Calculated properties

r²SCAN run on La3TiN4 [Pmn21] finished: shortest Ti–N bond length = 1.91 Å, shortest La–N bond length = 2.33 Å
r²SCAN run on Hf2GeSi [Amm2] finished: DOS at the Fermi level (SOC included) = 0.19 per eV per atom
SG4 run on Cu3In2ScO6 [C2/m], at the lattice parameters of Cu3In2AlO6 finished: calculated direct gap Eg,dir = 1.312 eV
r²SCAN run on GdPt4In [F-43m] finished: d ln μ/d ln V of the magnetic moment μ = 0.04, bulk modulus of elasticity = 176 GPa